{"formula": "trigonal ZnCd2Se3", "sg": "P3m1, #156", "xc": "Stillinger-Weber (force field)", "lowest ω_opt(Γ) (< 0 if imaginary) [cm⁻¹]": 31.83}
{"formula": "monoclinic PdAuTe4", "sg": "C2/m, #12", "xc": "r2SCAN+rVV10", "reflectivity at 450 nm [%]": 73, "reflectivity at 550 nm [%]": 79, "reflectivity at 633 nm [%]": 80, "reflectivity at 650 nm [%]": 80}
{"formula": "rhombohedral Fr2Rb2Se", "sg": "R-3m, #166", "xc": "r2SCAN", "V/N [Å3/atom]": 73.0}
{"formula": "tetragonal RuPt6Zn", "sg": "P4/mmm, #123", "xc": "HSE06", "calculated band gap [eV]": 0.00}
{"formula": "TiMoMnRu3Ga2", "sg": "Cmme", "xc": "PBEsol", "net magnetic moment μ [Bohr magnetons per atom]": 0.12}
{"formula": "orthorhombic Y3Ni2Sn2", "sg": "Immm, #71", "xc": "r2SCAN", "Vzz(Ni) [×10²¹ V/m²]": 3.93, "electric field gradient asymmetry η at the nickel nucleus": 0.32, "Ni quadrupolar coupling magnitude [MHz]": 15.4, "highest nuclear quadrupole resonance frequency of nickel [MHz]": 7.82, "Vzz(Sn) [×10²¹ V/m²]": 4.96, "electric field gradient asymmetry η at the tin nucleus": 0.12}
{"formula": "perovskite SmMnO3", "xc": "r2SCAN+U", "Vzz(Mn) [×10²¹ V/m²]": -0.82, "electric field gradient asymmetry η at the manganese nucleus": 0.38, "Mn quadrupolar coupling magnitude [MHz]": 6.53, "highest nuclear quadrupole resonance frequency of manganese [MHz]": 1.91}
{"formula": "Ca6Ag5Al", "sg": "Immm", "xc": "r2SCAN", "real part ε1 of the complex permittivity for 633 nm light": -5.3, "imaginary part of the dielectric function at 633 nm": 6.4}
{"formula": "Chevrel phase MgMo6S8", "xc": "r2SCAN", "Drude plasma frequency [eV]": 1.72, "square root of the mean-square Fermi velocity [×10⁵ m/s]": 1.83, "electrical resistivity times electron MFP [×10⁻¹⁶ Ω m²]": 32.5, "smallest intraband plasma frequency [eV]": 1.63, "Drude plasma energy (maximum over directions) [eV]": 1.87, "resistivity × MFP along the best axis [×10⁻¹⁶ Ω m²]": 27.9}
{"formula": "tetragonal TaMnIr2", "sg": "P4/mmm, #123", "xc": "r2SCAN", "V/N [Å3/atom]": 14.8}
{"formula": "monoclinic Cu2Ag2Sn", "sg": "P21/m, #11", "xc": "G0W0@r2SCAN", "G0W0 quasiparticle lifetime of electrons 2 eV above the Fermi level [fs]": 18.6, "electron λ_inel (2 eV, G₀W₀) [nm]": 14.2, "electron λ_inel (5 eV, G₀W₀) [nm]": 3.8, "inelastic lifetime τ of 2 eV holes in the G0W0 approximation [fs]": 21.0, "inelastic scattering length of holes at 2 eV in the G0W0 approximation [nm]": 7.3}
{"formula": "MgHfRh2Ga2", "sg": "P-3m1", "xc": "r2SCAN", "Hf quadrupolar coupling magnitude [MHz]": 574, "highest nuclear quadrupole resonance frequency of hafnium [MHz]": 123, "Vzz(Rh) [×10²¹ V/m²]": 10.9, "electric field gradient asymmetry η at the rhodium nucleus": 0.00, "Vzz(Ga) [×10²¹ V/m²]": 12.6, "electric field gradient asymmetry η at the gallium nucleus": 0.00}
{"formula": "glassy Sb0.36Te0.39Se0.25", "xc": "r2SCAN+rVV10", "remark": "a learned potential made the glass", "harmonic specific heat at 500 K [J/g·K]": 0.218, "harmonic specific heat at 600 K [J/g·K]": 0.219}
{"formula": "trigonal Cs2LiAlH6", "sg": "P-3m1, #164", "xc": "r2SCAN", "effective mass of electrons [m₀]": 0.45}
{"formula": "orthorhombic TmSeF", "sg": "Pnma, #62", "xc": "r2SCAN", "V/N [Å3/atom]": 20.4}
{"formula": "rhombohedral SrLa2ZrO6", "sg": "R-3, #148", "xc": "r2SCAN", "calculated lowest direct bandgap [eV]": 4.707}
{"formula": "tetragonal Ti2Pt2InSb", "sg": "I-42d, #122", "case": "p-type conduction", "xc": "r2SCAN+SOC", "remark": "The undoped crystal's own electrons and holes change the coefficient by 10 μV/K or more up to 10¹⁸ per cm³ at 600 K and up to 10¹⁹ at 900 K, and the second set's often at heavier doping and lower temperature too. Those values hang on the gap, and on giving electrons and holes the same relaxation time", "Seebeck coefficient S at T = 300 K and doping concentration 1e+18 cm⁻³ [μV/K]": 621, "Seebeck coefficient S at T = 300 K and doping concentration 1e+19 cm⁻³ [μV/K]": 424, "Seebeck coefficient S at T = 300 K and doping concentration 1e+20 cm⁻³ [μV/K]": 232, "Seebeck coefficient S at T = 300 K and doping concentration 1e+21 cm⁻³ [μV/K]": 79}
{"formula": "Y3Mg3PdCu2", "sg": "P-62m", "xc": "r2SCAN", "CIE 1976 lightness": 85, "redness (a*)": -6, "CIELAB yellow-blue coordinate b*": 18, "CIELAB chroma C*": 19}
{"formula": "monoclinic Na5Pb", "sg": "C2/m, #12", "xc": "r2SCAN", "net magnetic moment μ [Bohr magnetons per atom]": 0.00}
{"formula": "trigonal RbNaMnCl6", "sg": "P312, #149", "xc": "r2SCAN+U+rVV10", "Vzz(Rb) [×10²¹ V/m²]": -2.35, "electric field gradient asymmetry η at the rubidium nucleus": 0.00, "Rb quadrupolar coupling magnitude [MHz]": 7.59, "highest nuclear quadrupole resonance frequency of rubidium [MHz]": 3.80, "Vzz(Na) [×10²¹ V/m²]": 0.52, "electric field gradient asymmetry η at the sodium nucleus": 0.00}
{"formula": "CuIn0.5Al0.5Te2", "sg": "I-42d, #122", "case": "chemically disordered alloy", "xc": "r2SCAN+rVV10", "average first-neighbour In–Te interatomic distance [angstrom]": 2.80, "average first-neighbour Al–Te interatomic distance [angstrom]": 2.64}
{"formula": "monoclinic La6As2P3Te", "sg": "C2/m, #12", "xc": "r2SCAN+rVV10", "CIE 1976 lightness": 63, "redness (a*)": 2, "CIELAB yellow-blue coordinate b*": -1, "CIELAB chroma C*": 3}
{"formula": "inverse trirutile Cr2WO6", "xc": "r2SCAN+U", "first-order pressure coefficient of the electronic gap [meV/GPa]": -10.0, "calculated band gap volume deformation potential [eV]": 2.33, "calculated rate of change of the minimum vertical gap with the natural logarithm of volume [eV]": 2.32, "logarithmic volume derivative of the magnetic moment": 0.25, "bulk modulus under hydrostatic loading [GPa]": 233}
{"formula": "NaI(100)/BaHCl(001) interface", "xc": "r2SCAN+rVV10", "work of separation [J/m2]": 0.513, "shortest film–substrate distance [angstrom]": 2.74, "interface dipole barrier [eV]": 0.0285}
{"formula": "Ba4Ta2O9", "sg": "P63/m", "xc": "r2SCAN", "direction-averaged coefficient of linear thermal expansion (CLTE) at 300 K [×10⁻⁶ K⁻¹]": 5.6, "mean CLTE, 300 K to 1000 K [×10⁻⁶ K⁻¹]": 6.4, "full-QHA average linear expansion coefficient α at 300 K [×10⁻⁶ K⁻¹]": 5.7, "average Gruneisen parameter at 300 K": 0.69, "isochoric temperature derivative of pressure at 300 K [MPa/K]": 1.3, "volumetric expansion from zero-point vibrations relative to the static lattice [% of volume]": 0.44}
{"formula": "tetragonal Cr3WSb8", "sg": "P422, #89", "xc": "r2SCAN", "lowest ω_opt(Γ) (< 0 if imaginary) [cm⁻¹]": 48.39}
{"formula": "amorphous In15Se66S19", "xc": "r2SCAN+rVV10", "remark": "a learned potential made the glass", "volumetric mass density [g/cm3]": 4.370, "modulus of elasticity [GPa]": 18.136, "mean coordination": 2.618, "bond length (mean) [angstrom]": 2.486, "ΔEf [eV atom⁻¹]": -0.131}
{"formula": "hexagonal Y2CoSi3", "sg": "P6/mmm, #191", "xc": "r2SCAN", "remark": "metallic, and in good metals electrons carry most of the heat", "bulk-to-shear modulus ratio": 1.39, "P-wave velocity VP [km/s]": 6.71, "shear sound velocity [km/s]": 4.06, "mean sound velocity vm [km/s]": 4.49, "T_Debye [K]": 507, "theoretical minimum κL [W/(m K)]": 1.2}
{"formula": "glassy Cu0.3As0.1Te0.54Se0.06", "xc": "r2SCAN+rVV10", "remark": "a learned potential made the glass; this method failed its lab check; its conductivities tend to be low", "harmonic (Allen-Feldman) thermal conductivity at 100 K [W/(m K)]": 0.182, "harmonic (Allen-Feldman) thermal conductivity at 150 K [W/(m K)]": 0.190, "harmonic (Allen-Feldman) thermal conductivity at 200 K [W/(m K)]": 0.194, "harmonic (Allen-Feldman) thermal conductivity at 250 K [W/(m K)]": 0.195, "harmonic (Allen-Feldman) thermal conductivity at 400 K [W/(m K)]": 0.197, "harmonic (Allen-Feldman) thermal conductivity at 500 K [W/(m K)]": 0.198}
{"formula": "monoclinic Y4SiTe2Se", "sg": "P2/m, #10", "xc": "r2SCAN+rVV10", "G [GPa]": 44.4, "modulus of elasticity [GPa]": 110, "Poisson ratio": 0.24, "ρ_calc [g/cm3]": 5.58, "bulk modulus under hydrostatic loading [GPa]": 70.8, "universal elastic anisotropy index": 1.0}
{"formula": "trigonal Sc2InGaO6", "sg": "P-3m1, #164", "xc": "QSGW", "calculated lowest direct bandgap [eV]": 4.950}
{"formula": "orthorhombic SnB4S7", "sg": "Pmn21, #31", "xc": "r2SCAN", "longitudinal e_max [C m⁻²]": 0.48, "effective d33 along the optimum direction [pC/N]": 3.7, "largest piezoelectric shear constant d [pC/N]": 6.3, "unsigned hydrostatic piezo coefficient dh [pC/N]": 5.6, "maximum longitudinal piezoelectric voltage coefficient [mV m/N]": 33.7, "max. coupling kt² [%]": 1.7}